Within r2SCAN, GdMgPt [P-62m] is found to have a magnitude of ms(Gd) with SOC of 7.12 μB and a total spin moment M_spin with spin–orbit coupling (SOC) of 7.47 μB per formula unit.

the ML MoTe2/amorphous Ta0.9Si0.1O2.45 interface was studied in r2SCAN with hybrid band edges (remark: a learned potential made the glass; this method failed its lab check), where its ΔEc (Ta0.9Si0.1O2.45 relative to MoTe2) equals 0.47 eV and its ΔEv (hole barrier) equals 3.946 eV.

La3O3Sb [C2/m] was studied in r2SCAN, where its main component Vzz of the EFG tensor at Sb equals 3.70 ×10²¹ V/m², its ηQ(Sb) equals 0.28, its Sb quadrupolar coupling constant CQ (absolute value) equals 48.6 MHz and its highest-frequency Sb NQR line equals 14.4 MHz.

Within r2SCAN, CeO6Te2 [P21/c] is found to have a m*_DOS (electrons) of 39 m₀, an electron effective density of states (Nc) at 300 K of 6.2e+21 per cm³, an energy offset of the second conduction band from the first of 0.00 eV, a mh* of 5.3 m₀, a density-of-states mass md* for holes of 5.1 m₀ and an effective valence band density of states (300 K) of 2.9e+20 per cm³.

Within r2SCAN, Ca2NSn [Cmcm] is found to have an avg. Bader vol. (Ca) of 14.2 Å^3, an avg. Bader vol. (Sn) of 37.8 Å^3 and an avg. Bader vol. (N) of 20.6 Å^3.

BCu2GaTe4 [I-4] (-0.5% uniaxial strain along [100]) was studied in B3PW91, where its calculated VBM–CBM gap equals 2.0 eV.

Within r2SCAN+U, Mg3MnO4 [Pmmm] (at 600 K) is found to have a phononic part of the thermal conductivity of 8.8 W/m·K, a kL (no isotope scattering) of 8.9 W/m·K, a lattice contribution to the thermal conductivity with 100 nm grains of 5.9 W/m·K, a phonon thermal diffusivity of 2.2 mm²/s, a volumetric heat capacity at constant volume of 3.97 MJ/(m³ K) and a heat-capacity-weighted anharmonic linewidth (% of frequency) of 3.6.

Within HSE06, Al7AsO48Si16 [P1] is found to have a calculated VBM–CBM gap of 5.0 eV.

Within r2SCAN, KNa2AlF6 [R3] is found to have an elastic shear modulus of 26 GPa and an elastic modulus of 66 GPa.

GaMgRh [I4mm] was studied in r2SCAN, where its n(Rh 4d) per atom summed over filled states equals 8.6, its occupied Rh 4d band center relative to the Fermi level equals -2.66 eV, its n(Ga 4s) per atom summed over filled states equals 1.3, its occupied Ga 4s band center relative to the Fermi level equals -6.89 eV, its n(Ga 4p) per atom summed over filled states equals 2.5 and its occupied Ga 4p band center relative to the Fermi level equals -3.49 eV.

Within PBEsol, CsGdS2 [P63/mmc] is found to have a lowest q = 0 optical phonon frequency ν_opt (minus sign if imaginary) of 36.80 cm⁻¹.

Within r2SCAN, Au4Tm [I4/m] is found to have a bare plasma frequency ωpl of 5.13 eV, an rms electron group velocity at EF of 8.21 ×10⁵ m/s, an interconnect figure of merit ρλ of 16.6 ×10⁻¹⁶ Ω m², a ħω_p,min of 5.10 eV, a highest plasma frequency ωp in any direction of 5.14 eV and a ρλ along the most favorable axis of 15.9 ×10⁻¹⁶ Ω m².

CoNb4 [I4/m] was studied in r2SCAN, where its electronic density of states near the Fermi level (within about 0.2 eV) equals 0.856 states/eV per atom.

Cs5I8K3 [R-3m] was studied in r2SCAN+rVV10, where its energy above the ground-state hull equals 38 meV atom⁻¹, its atomization energy per atom equals 2.87 eV atom⁻¹, its crystallographic density Dx equals 3.63 g/cm3 and its SOC-corrected formation energy equals -1.711 eV atom⁻¹.

Within HSE06, Cr3NiO16P4 [Pm] is found to have an electronic part of the relative permittivity (εel) of 4.02, an optical index n of 2.00, an optical anisotropy Δn of 0.242, a reflectance in the transparent region below the gap of 0.112 and an electronic polarisability of 30.9 Å³ per formula unit.

Within r2SCAN, Ga3Ti5(10-10) surface [P63/mcm] (Ga termination above Ti) is found to have an isotropic surface stress f (tensile positive) of 2.3 N/m.

Within r2SCAN, ScPt2Zn2Ga2 [R-3m] is found to have a Zn quadrupolar coupling constant CQ (absolute value) of 20.0 MHz, a highest-frequency Zn NQR line of 6.01 MHz, a main component Vzz of the EFG tensor at Ga of -6.63 ×10²¹ V/m², a ηQ(Ga) of 0.00, a Ga quadrupolar coupling constant CQ (absolute value) of 27.4 MHz and a highest-frequency Ga NQR line of 13.7 MHz.

Within r2SCAN+rVV10, F2O4PPa [Pmmn] is found to have a shortest P–O distance of 1.53 angstrom and a shortest Pa–F distance of 2.04 angstrom.

Bi4O9Zn [P2/c] was studied in r2SCAN, where its avg. Bader vol. (Bi) equals 16.0 Å^3, its avg. Bader vol. (Zn) equals 10.4 Å^3 and its avg. Bader vol. (O) equals 14.1 Å^3.

Within PBEsol, Ge2LaMn6Sn4 [P6/mmm] is found to have an average volume per atom of 16 Å³ per atom.

K3Pu3S8Te [R-3m] was studied in r2SCAN+rVV10, where its main component Vzz of the EFG tensor at K equals -1.71 ×10²¹ V/m², its ηQ(K) equals 0.03, its K quadrupolar coupling constant CQ (absolute value) equals 2.49 MHz, its highest-frequency K NQR line equals 1.25 MHz, its main component Vzz of the EFG tensor at Te equals -7.69 ×10²¹ V/m² and its ηQ(Te) equals 0.00.

Within r2SCAN+rVV10, VNi3(001) on a ScNbO4(010) substrate is found to have a smallest cross-interface atomic separation of 1.85 angstrom and an interface dipole (ID) of 0.70 eV.

F on Se's site in Sr2Sb2O2Se3 [C2/m] (site 4i at 0.37 0 0.3) was studied in r2SCAN with HSE06 band edges (remark: further charges may be stable; By its imaginary polar vibration the perfect crystal would distort at 0 K, and these numbers are for the undistorted form), where its transition level (+/−) above Ev equals 0.56 eV and its transition level (+/−) below Ec equals 0.60 eV.

TlGaAl2Cl8 [P-3m1] was studied in r2SCAN+rVV10 shifted to the HSE06 gap, where its refractive index at 589 nm (E ⊥ c) equals 1.68 and its refractive index along the c axis at 589 nm equals 1.74.

Within r2SCAN, Ca2Pt5Si3 [Ibam] is found to have a shortest Pt–Si distance of 2.33 angstrom and a shortest Ca–Pt distance of 3.09 angstrom.

Within HSE06, Br2Cl4Cs2Ir(100) surface [I4/mmm] (11.1 Å film) is found to have a largest on-site spin moment of 0.668 μB.

Within r2SCAN, MnP-type GeRh is found to have a L* of 76, an a* (CIELAB colour) of -3, a CIELAB b* of 3 and a C*ab of 4.

AlCuS4Zn2 [I-42m] was studied in r2SCAN, where its percentage lattice strain Δa/a at 1% volume dilatation equals 0.35 and its percent change in lattice parameter c per 1% change in volume equals 0.30.

Within r2SCAN, CsK4Hg3F12 [Im-3] is found to have a total spin moment M_spin with spin–orbit coupling (SOC) of 0.31 μB per formula unit.

ClNTh [R-3m] was studied in optB86b-vdW, where its crystallographic density Dx equals 7.07 g/cm3 and its decomposition energy (negative if stable) equals 61 meV atom⁻¹.

Eu2IP [R-3m] was studied in HSE06, where its calculated lowest direct bandgap equals 0.88 eV.

Within r2SCAN+rVV10, C12H14N2O8S2 [P21/c] is found to have a n(N 2p) per atom summed over filled states of 3.1, a band center ε_2p − E_VBM of occupied N states of -6.44 eV, a n(S 3p) per atom summed over filled states of 1.3 and a band center ε_3p − E_VBM of occupied S states of -5.74 eV.